Calculated properties

Calculations on B2 HfPd with DFT-PBE (remark: doubtful: the cell isn't fully relaxed) yield a unit cell volume of 36.94 Å³ and a number of atoms in the cell of 2.
With SevenNet-0 (machine-learned potential), we obtain for HfZr2GeO8 (space group Cm) a unit-cell volume (24 atoms) of 330.5 Å³.
Calculations on rhombohedral La2Pt (space group #166) with vdW-DF3-opt1 yield a unit cell volume (hexagonal axes, 9 atoms) of 276.4 Å³ and a volume per atom of 30.71 Å³.
Calculations on Ga3AsN2 (space group Cmc21) with DFT-PBEsol yield a unit-cell volume of 343.6 Å³ and a number of formula units Z of 4.
Calculations on rhombohedral RuO3 (space group #167) with MACE-MPA-0 (machine-learned potential) yield a unit cell volume (hexagonal axes) of 269.3 Å³ and a number of formula units Z of 6.
With DFT-r2SCAN, we obtain for tetragonal LiInMn4Rh6 (space group #139) a cell volume of 340.7 Å³ and a number of atoms in the cell of 24.
Calculations on Ag2ZnGeSe2S2 (space group C2) with DFT-PBEsol yield a volume of the unit cell (Z = 2) of 358.3 Å³.
Calculations on orthorhombic Sn2SiGeO8 (space group #44) with DFT (LDA) yield a cell volume V of 243.7 Å³ and a number of atoms in the cell of 24.